Formula & Space group & Functional & Result \\
\hline
orthorhombic Bi2S3 & - & r²SCAN+rVV10 and r²SCAN & electron Fröhlich coupling constant 1.28; electron polaron stabilization energy 36 meV; effective LO phonon energy ħω_LO 27 meV \\
Pt2SnSe6 & C2/m & r²SCAN+rVV10 and r²SCAN & electron Fröhlich coupling constant 0.249; electron polaron stabilization energy 4.9 meV; electron polaron mass 0.44 m₀; dimensionless Fröhlich hole–phonon coupling constant 0.381; binding energy E_pol of a hole polaron 7.7 meV; hole effective mass including the polaron correction 0.62 m₀ \\
BaAlF5 & P212121 & r²SCAN & electron Fröhlich coupling constant 4.40; electron polaron stabilization energy 200 meV; electron polaron mass 1.5 m₀; dimensionless Fröhlich hole–phonon coupling constant 21.2; effective LO phonon energy ħω_LO 43 meV \\
hexagonal LaSeF & P-6m2 & r²SCAN & electron Fröhlich coupling constant 1.51; electron polaron stabilization energy 49 meV; electron polaron mass 0.53 m₀; dimensionless Fröhlich hole–phonon coupling constant 2.32; binding energy E_pol of a hole polaron 76 meV; hole effective mass including the polaron correction 1.9 m₀ \\
orthorhombic LiSr3As2H & Pnma & r²SCAN & electron Fröhlich coupling constant 1.92; electron polaron stabilization energy 58 meV \\
BN & F-43m & r²SCAN & electron Fröhlich coupling constant 0.469; electron polaron stabilization energy 76 meV; electron polaron mass 0.42 m₀; dimensionless Fröhlich hole–phonon coupling constant 0.645; binding energy E_pol of a hole polaron 105 meV; hole effective mass including the polaron correction 0.83 m₀ \\
BiInO3 & Pna21 & r²SCAN & electron Fröhlich coupling constant 2.76; electron polaron stabilization energy 151 meV; effective LO phonon energy ħω_LO 52 meV \\
rhombohedral KLaO2 & R-3m & r²SCAN & electron Fröhlich coupling constant 3.32; electron polaron stabilization energy 200 meV; electron polaron mass 1.8 m₀; effective LO phonon energy ħω_LO 57 meV \\
monoclinic Ca(NH3)(H5BN)2 & P21/c & r²SCAN+rVV10 and r²SCAN & electron Fröhlich coupling constant 4.72; electron polaron stabilization energy 206 meV; electron polaron mass 5.4 m₀; dimensionless Fröhlich hole–phonon coupling constant 6.35; effective LO phonon energy ħω_LO 41 meV \\
Na3La2(BO3)3 & Amm2 & r²SCAN & electron Fröhlich coupling constant 3.22; electron polaron stabilization energy 179 meV; electron polaron mass 1.2 m₀; effective LO phonon energy ħω_LO 53 meV \\
Tl2AlF5 & Cmcm & r²SCAN & electron Fröhlich coupling constant 6.47; dimensionless Fröhlich hole–phonon coupling constant 8.10; effective LO phonon energy ħω_LO 28 meV \\
tetragonal Y2VO4(PO4) & I-4m2 & r²SCAN & electron Fröhlich coupling constant 3.74; electron polaron stabilization energy 266 meV; electron polaron mass 4.5 m₀; dimensionless Fröhlich hole–phonon coupling constant 6.06; effective LO phonon energy ħω_LO 67 meV \\